Computed values

compound  symmetry  system  theory  remark  result
AgHgSI  P2_12_12_1, #19  -  r²SCAN+rVV10  -  energy of formation -0.3 eV per atom
La4BiSb2As  P2/m, #10  -  r²SCAN+rVV10  -  mean Bader basin volume (La) 24.3 Å³; mean Bader basin volume (Bi) 45.0 Å³; mean Bader basin volume (Sb) 44.7 Å³; mean Bader basin volume (As) 39.0 Å³
ZnMn(CO3)2  R-3, #148  -  HSE06  -  sizes of the largest moments within atomic spheres (Mn) 4.32 μB
AgInTe2O8  C2/m  -1.5% biaxial strain in the (001) plane  HSE06  -  calculated smallest direct gap 2.055 eV; energy relative to the unstrained cell 1.831 meV/atom; mean in-plane stress, positive in tension -1.129 GPa
SrCaO2  P4/mmm  -  r²SCAN  -  energy of formation -3.1 eV per atom
Cd3BeTe4  I-42m, #121  hydrogen at an interstitial site (H_i)  r²SCAN+rVV10 with HSE06 band edges  -  zero phonon line (hole capture at charge 0) 1.29 eV; relaxation energy (hole capture at charge 0) 0.69 eV; mean phonon energy (hole capture at charge 0) 128 meV; classical barrier to nonradiative capture (hole capture at charge 0) 0.13 eV
MnTi3Sb2(PO4)6  P1, #1  -  r²SCAN+U  -  site moments (Mn) 4.12 μB
InAl5As6  R3  -  PET-OMAD-S (machine-learned potential)  -  bulk modulus 65 GPa
LaFe2B2  I4/mmm  -  r²SCAN + SOC  -  orbital moments (spins along c, Fe) 0.028 μB; orbital moments (spins along a, Fe) 0.049 μB
β-Ga2O3  C2/m, #12  oxygen-site nitrogen adjacent to gallium-site lithium (NO–LiGa)  HSE06  Li_Ga–N_O(+5) has rearranged away from the named sites; the host may rearrange around Li_Ga–N_O(+5); Li_Ga–N_O(+5) may not be converged  metastable transition level above valence band (+5/+4) 1.01 eV; metastable transition level below conduction band (+5/+4) 3.18 eV
ordered WS0.5Se1.5  Imm2, #44  selenium-site iodine (ISe) (site 2 of 3), 8.33% I doping  HSE06+D3(BJ)  -  calculated widest gap near the Fermi level 0.990 eV; calculated gap between filled and empty levels 0.000 eV
Au2Sb3Xe2F19  P-1, #2  (11-1) slab, F-terminated, with F and F beneath  r²SCAN+rVV10  -  surface energy 0.2 J/m²
CuAlTeSe  Cc, #9  -  r²SCAN  -  largest longitudinal e 0.04 C/m²; largest longitudinal d 0.7 pC/N; largest shear d 1.1 pC/N; size of hydrostatic d 0.1 pC/N; largest longitudinal g 8.6 mV m/N; largest thickness coupling k2 0.0 %
La2Pt8Sb  Amm2, #38  -  r²SCAN  -  elastic constant (C44) 44.6 GPa; elastic constant (C55) 61.2 GPa; elastic constant (C66) 21.8 GPa
EuAl4S7  Pmn2_1, #31  -  r²SCAN shifted to the HSE06 gap  -  refractive index at long wavelengths 2.01; electronic permittivity 4.05; refractive index at 589 nm 2.06; birefringence at long wavelengths 0.028; birefringence at 589 nm 0.032; Abbe number 31
Sr2PdAuIn4  Amm2  -  r²SCAN  -  field gradient Vzz (Pd) 4.68 ×10²¹ V/m²; field gradient's asymmetry (Pd) 0.41; quadrupole coupling size (Pd) 74.6 MHz; highest NQR line (Pd) 21.7 MHz